Computed values

Compound; Space group; Theory; Result
ilmenite-type manganese metastannate; R3̄, #148; r²SCAN+U; "shear modulus 57 GPa; Young's modulus 152 GPa"
GeSiTe3; P21/c; r²SCAN+rVV10; "shear modulus 7 GPa; Young's modulus 19 GPa"
C18H8N4Se2Te2; P-1; r²SCAN+rVV10; "shear modulus 7.1 GPa; Young's modulus 18.5 GPa; lateral contraction ratio ν 0.31; crystal density 2.60 g/cm^3; hydrostatic bulk modulus 14.8 GPa; elastic anisotropy index Aᵁ 2.0"
Mn₃BeSi₄; P4/mmm, #123; PBEsol; "shear modulus 133 GPa; Young's modulus 330 GPa"
MnCu₇; Fm3̄m, #225; r²SCAN; "shear modulus 56.7 GPa; Young's modulus 151 GPa; lateral contraction ratio ν 0.33; crystal density 8.72 g/cm^3; hydrostatic bulk modulus 149 GPa; elastic anisotropy index Aᵁ 1.6"
BaHfSeS₂; P4/mmm, #123; r²SCAN+rVV10; "shear modulus 44.8 GPa; Young's modulus 113 GPa; lateral contraction ratio ν 0.26; crystal density 5.91 g/cm^3; hydrostatic bulk modulus 78.4 GPa; elastic anisotropy index Aᵁ 0.40"
CaFe₂AsP; I4mm, #107; r²SCAN; "shear modulus 31.5 GPa; Young's modulus 80.7 GPa; lateral contraction ratio ν 0.28; crystal density 4.93 g/cm^3; hydrostatic bulk modulus 57.7 GPa; elastic anisotropy index Aᵁ 1.3"
CaCrB₃O₇; Cmme, #67; r²SCAN+U; "shear modulus 124 GPa; Young's modulus 307 GPa; lateral contraction ratio ν 0.24; crystal density 3.73 g/cm^3; hydrostatic bulk modulus 192 GPa; elastic anisotropy index Aᵁ 0.23"
Pt₃Bi₄Te₂; P3, #143; r²SCAN+rVV10; "shear modulus 40 GPa; Young's modulus 105 GPa"
Sc₆ThHf₇N₁₄; R3̄, #148; r²SCAN; "shear modulus 165 GPa; Young's modulus 402 GPa"
La₂(CN₂)NCl; Cmmm, #65; r²SCAN; "shear modulus 26.4 GPa; Young's modulus 71.0 GPa; lateral contraction ratio ν 0.35; crystal density 4.77 g/cm^3; hydrostatic bulk modulus 77.0 GPa; elastic anisotropy index Aᵁ 1.0"
Ca₃Mg₂Zn; P4/mmm, #123; r²SCAN; "shear modulus 16.6 GPa; Young's modulus 41.8 GPa; lateral contraction ratio ν 0.26; crystal density 2.24 g/cm^3; hydrostatic bulk modulus 28.7 GPa; elastic anisotropy index Aᵁ 3.0"
ScCo3Si7; R-3c; r²SCAN; "shear modulus 127 GPa; Young's modulus 306 GPa; lateral contraction ratio ν 0.21; crystal density 4.97 g/cm^3; hydrostatic bulk modulus 173 GPa; elastic anisotropy index Aᵁ 0.05"
Ti3NbRu4; Pmmm; r²SCAN; "shear modulus 112 GPa; Young's modulus 291 GPa; lateral contraction ratio ν 0.29; crystal density 9.01 g/cm^3; hydrostatic bulk modulus 236 GPa; elastic anisotropy index Aᵁ 0.27"
Sr2GaAl; P21/m; r²SCAN; "shear modulus 17.5 GPa; Young's modulus 44.1 GPa; lateral contraction ratio ν 0.26; crystal density 3.47 g/cm^3; hydrostatic bulk modulus 30.1 GPa; elastic anisotropy index Aᵁ 1.4"
Ba₄TiIr₃O₁₂; R3̄m, #166; r²SCAN; "shear modulus 54.1 GPa; Young's modulus 144 GPa; lateral contraction ratio ν 0.33; crystal density 8.37 g/cm^3; hydrostatic bulk modulus 141 GPa; elastic anisotropy index Aᵁ 0.54"